DFT results

RuCo2Si (Fm-3m) was studied in PBEsol (remark: another spin order may be lower), where its total magnetic moment per formula unit equals 3.90 μB.

Within r²SCAN+rVV10, C6H6CoNO3P (P-1) is found to have a total magnetic moment of 0.00 μB per formula unit.

Hf7Al15MgAsO40 (Pm) was studied in r²SCAN0, where its total spin moment equals 0.00 μB per formula unit.

Within r²SCAN, Na2VF6 (P42/mnm) (remark: another spin order may be lower) is found to have a magnetic moment per formula unit of 1.00 μB.

Within HSE12, Sn2GaFe3 (P6/mmm) is found to have a total magnetic moment per formula unit of 0.00 μB.

Within r²SCAN, ReOs2O6 (P4_2/mnm) is found to have a net moment of 0.00 μB/formula unit.

Within r²SCAN, paraelectric hexagonal GaYO3 is found to have a net moment per formula unit of 0.00 μB.

Within r²SCAN, BiNaP2S6 (P2_1) is found to have a net moment per formula unit of 0.00 μB.